{"compound": "CGaOSc", "space_group": "R-3m, #166", "method": "DFT (r2SCAN)", "softest optical mode frequency at q = 0 (negative if unstable) [cm^-1]": 106.4}
{"compound": "In0.6875Al0.3125P/AlAs on GaAs(001)", "method": "HSE06 + spin-orbit coupling", "conduction-band edge of the second layer above that of the first layer [eV]": -0.139, "valence-band edge of the first layer above that of the second layer [eV]": -0.026, "calculated bandgap of the first layer [eV]": 2.137, "calculated bandgap of the second layer [eV]": 1.971}
{"compound": "Mn₃O₆Pa", "space_group": "P1, #1", "method": "DFT (r2SCAN)", "remark": "the magnetic order is undecided", "highest magnetic moment on any atom [μB]": 4.14, "spontaneous magnetization [T]": 0.57}
{"compound": "Ba₂FeK₂Nb₃O₁₂", "space_group": "R3m, #160", "method": "r2SCAN+U", "mass density [g/cm³]": 5.54, "formation energy ΔEcp relative to the most competing phases [meV atom⁻¹]": 13}
{"compound": "BaMnRuAs2", "space_group": "I-4m2", "method": "DFT (r2SCAN)", "normalized volume derivative of the magnetic moment, (V/M)(dM/dV)": 1.15, "B [GPa]": 71.2}
{"compound": "Br₆KNaTe", "space_group": "P312, #149", "method": "r2SCAN shifted to the HSE06 gap + spin-orbit coupling", "optical absorption edge at 1 μm⁻¹ (direct transitions only) [eV]": 2.89, "calculated absorption onset relative to the band gap [eV]": 0.04, "optical absorption edge at 10 μm⁻¹ (direct transitions only) [eV]": 2.97, "α_dir(589 nm) [per μm]": 0.00, "limiting efficiency of a 0.5-micrometre-thick solar cell based on the direct absorption spectrum [%]": 5.9}
{"compound": "Ge₃O₈Sr₂", "space_group": "C2/m, #12", "system": "Oᵢ", "method": "r2SCAN with HSE06 band edges", "zero-phonon transition energy for hole capture by the q = -2 defect [eV]": 2.71, "relaxation energy for hole capture in charge state -2 [eV]": 1.20, "peak emission energy Eem for hole capture at charge -2 (if radiative) [eV]": 1.51}
{"compound": "Ag₃O₄P", "space_group": "R3c, #161", "system": "Ge_P, 1 of 8 replaced", "method": "DFT (r2SCAN)", "substitutional energy [eV]": 3.84}
{"compound": "Bi₂La₃Te", "space_group": "Immm, #71", "method": "r2SCAN+rVV10", "n(La 5d) per atom summed over filled states": 2.0, "n(La 4f) per atom summed over filled states": 0.2, "centre of gravity of the occupied La 4f states with respect to the Fermi energy [eV]": -1.91, "n(Bi 6s) per atom summed over filled states": 1.6, "centre of gravity of the occupied Bi 6s states with respect to the Fermi energy [eV]": -10.85, "n(Bi 6p) per atom summed over filled states": 3.7}
{"compound": "Sc4IrAu", "space_group": "P4/mmm", "system": "on the lattice of Ti4IrAu", "method": "hybrid DFT (HSE06)", "softest optical mode frequency at q = 0 (negative if unstable) [cm^-1]": 85.99}
{"compound": "melilite-type Be₂GeO₇Y₂", "method": "DFT (r2SCAN)", "electronic dielectric constant": 3.53, "ionic dielectric constant": 8.60, "refractive index (RI)": 1.88, "birefringence δ": 0.040, "electronic zero-frequency reflectivity R(0)": 0.093, "αe [Å³ per formula unit]": 14.3}
{"compound": "P-31m SrSb₂O₆ (11-20)/P312 SrGeTeO₆ (11-20)", "method": "r2SCAN+rVV10", "ideal work of separation [J/m2]": 2.89, "shortest distance across the interface [Å]": 1.88, "interface dipole Δ [eV]": 0.118}
{"compound": "AlCrSe₃ (010) surface", "space_group": "Cmc2₁, #36", "system": "Se termination above Se and Al", "method": "r2SCAN+rVV10", "calculated surface gap [eV]": 0.84}
{"compound": "InO₃Sc", "space_group": "R-3, #148", "system": "Mg_In", "method": "hybrid DFT (HSE06)", "remark": "further charges may be stable", "(0/−1) level relative to the valence band maximum [eV]": 0.75, "(0/−1) level's depth below the conduction band minimum [eV]": 4.13}
{"compound": "CuFeSb (100) surface", "space_group": "P4/nmm, #129", "system": "9.6 Å thick film", "method": "hybrid DFT (HSE06)", "calculated bandgap [eV]": 0.00}
{"compound": "Ba2SnTcO6", "space_group": "P4/mmm", "method": "hybrid DFT (HSE06)", "ΔEf [eV/atom]": -2.25}
{"compound": "As₂NaNi₂Sb", "space_group": "P6₃/mmc, #194", "method": "DFT (r2SCAN)", "volume per atom [Å³ per atom]": 18.5}
{"compound": "Sr4Ag2Zn", "space_group": "R-3m", "method": "DFT (r2SCAN)", "unscreened intraband plasma energy [eV]": 3.20, "ħω of the lowest plasmon [eV]": 7.24, "localized surface plasmon resonance quality factor −ε1/ε2 at 633 nm": 1.5, "absorptance averaged over the solar spectrum in the opaque limit [%]": 35, "visible light transmittance of a 10 nm film [%]": 62, "width of the hyperbolic frequency range [eV]": 0.00}
{"compound": "Al₉Au₂Ba₃", "space_group": "Immm, #71", "method": "DFT (r2SCAN)", "bulk modulus B0 [GPa]": 51}
{"compound": "Ge₂OS₆Sr₂Zn (110) surface", "space_group": "P-42₁m, #113", "system": "a half layer of Zn termination above 2 S, from the bulk band edges", "method": "DFT (r2SCAN)", "conduction band minimum below the vacuum level [eV]": 3.35}
{"compound": "CaGeZn", "space_group": "P-6m2, #187", "method": "DFT (r2SCAN)", "mean Bader effective charge QB of Ca [e]": 1.42, "mean Bader effective charge QB of Zn [e]": -0.17, "mean Bader effective charge QB of Ge [e]": -1.25}
{"compound": "BaFeP", "space_group": "P4/nmm, #129", "method": "r2SCAN+rVV10", "mean Bader atomic volume of barium [Å3]": 40.0, "mean Bader atomic volume of iron [Å3]": 12.0, "mean Bader atomic volume of phosphorus [Å3]": 24.9}
{"compound": "C₃Cr₂Lu₂", "space_group": "C2/m, #12", "method": "DFT (r2SCAN)", "net spin moment [μB per atom]": 0.00}
{"compound": "Br₄Li₂Sr", "space_group": "Pnma, #62", "method": "DFT (r2SCAN)", "ΔEf [eV/atom]": -2.01}
{"compound": "Ba₂F₈Sr", "space_group": "C2/m, #12", "method": "DFT (r2SCAN)", "shear modulus μ [GPa]": 25.2, "E [GPa]": 65.9, "Poisson's ratio": 0.31, "mass density [g/cm³]": 4.96, "B [GPa]": 55.5, "Ranganathan–Ostoja-Starzewski anisotropy index": 1.2}
{"compound": "Ta₅V₃", "space_group": "P4/mmm, #123", "system": "(001) plane strained biaxially by +1%", "method": "DFT (r2SCAN)", "volume per atom [Å³ per atom]": 16.5}
{"compound": "Sc4IrPt3", "space_group": "Pmmm", "method": "DFT (r2SCAN)", "visible light transmittance of a 10 nm film [%]": 52, "width of the hyperbolic frequency range [eV]": 0.00, "absorptive part ε2 of the interband dielectric function averaged from 800 to 2500 nm": 19}
{"compound": "La₂Mg₄PdRu", "space_group": "Amm2, #38", "method": "DFT (r2SCAN)", "La 5d PDOS at EF (states/eV/La atom)": 1.00, "La 4f PDOS at EF (states/eV/La atom)": 0.11, "Ru 4d PDOS at EF (states/eV/Ru atom)": 0.60, "Pd 4d PDOS at EF (states/eV/Pd atom)": 0.12}
{"compound": "CsNpTe₂", "space_group": "P6₃/mmc, #194", "method": "r2SCAN+rVV10", "local magnetic moment on Np [μB]": 3.86, "local magnetic moment on Te [μB]": -0.05}
{"compound": "WP4", "space_group": "C2/c", "method": "SevenNet-0 (machine-learned potential)", "bulk modulus B0 [GPa]": 113}
{"compound": "CuInMn₂Te₄", "space_group": "I-42m, #121", "method": "DFT (PBEsol)", "electron effective mass m* [m_0]": 0.65}
{"compound": "Mn15Co", "space_group": "Cmmm", "system": "on the lattice of V15Co", "method": "DFT (r2SCAN)", "remark": "doubtful", "net spin moment [μB per atom]": 3.42}